Calculations on Ti2GeSi3 (P4/mmm) (on the lattice of W2GeSi3) with HSE yield an average DOS within approximately ±0.4 eV of the Fermi level of 0.626 states/eV per atom.

Calculations on hexagonal GaAlNi6Si4 (No. 191) with HISS yield an average DOS within approximately ±0.4 eV of the Fermi level of 0.222 states/eV per atom.

Calculations on Gd substituting for Y (14-fold site) in Y6RuIn2 (P31m) (1 in 18) with HSE yield an average DOS within approximately ±0.4 eV of the Fermi level of 0.845 states/eV per atom, a spin polarisation near the Fermi level of 2.79 %, a total spin magnetic moment of the cell of 8.84 μB and a largest single-site spin moment (m_max) of 7.313 μB.

Calculations on Co substituting for Ir (next to 2 Fe, 8 Ir and 2 Pt) in FeIr6Pt (P4/mmm) (1 in 24) with r2SCAN+rVV10 yield an average DOS within approximately ±0.4 eV of the Fermi level of 1.014 states/eV per atom, a spin polarisation near the Fermi level of 11.44 %, a total spin magnetic moment of the cell of 15.74 μB and a largest single-site spin moment (m_max) of 3.216 μB.

With r²SCAN, we obtain for Mn8P2Sb5As (Cm) an average DOS within approximately ±0.4 eV of the Fermi level of 0.532 states/eV per atom, a spin polarisation near the Fermi level of -15.26 % and a largest single-site spin moment (m_max) of 2.846 μB.

With GGA-PBEsol, we obtain for tetragonal GaNi9Sc2 (No. 123) (under biaxial strain of -2.4% in the (001) plane) an average DOS within approximately ±0.4 eV of the Fermi level of 0.980 states/eV per atom, a spin polarisation near the Fermi level of -17.85 %, a largest single-site spin moment (m_max) of 0.269 μB, an E(ε) − E(0) of 9.349 meV atom⁻¹ and a ⟨σ_∥⟩ (tension positive) of -5.266 GPa.

With HSE, we obtain for a neutral Ni vacancy in Mg2NiAg (P4/mmm) (32-atom cell) an average DOS within approximately ±0.4 eV of the Fermi level of 0.317 states/eV per atom.

With r²SCAN, we obtain for Ca3MgSc2Ag6 (I4mm) an average DOS within approximately ±0.4 eV of the Fermi level of 0.620 states/eV per atom, a maximum zone-centre phonon frequency ω_max of the modelled cell of 214.4 1/cm and an energy relative to the composition-weighted average of Ca2ScAg3 and Mg2ScAg3 in their P4/mmm forms of 10.39 meV atom⁻¹.

With r2SCAN+rVV10, we obtain for hexagonal Hg3Sr (No. 194) an average DOS within approximately ±0.4 eV of the Fermi level of 0.522 states/eV per atom.

Calculations on ZrCuSn (P31m) with HSE03 yield an average DOS within approximately ±0.4 eV of the Fermi level of 0.371 states/eV per atom.

Calculations on a neutral Se vacancy in Ni3Bi2Se2 (I213) (28-atom cell) with r²SCAN yield an average DOS within approximately ±0.4 eV of the Fermi level of 0.396 states/eV per atom.

Calculations on orthorhombic WNb11 (No. 71) with vdW-DF3-opt1 yield an average DOS within approximately ±0.4 eV of the Fermi level of 1.332 states/eV per atom.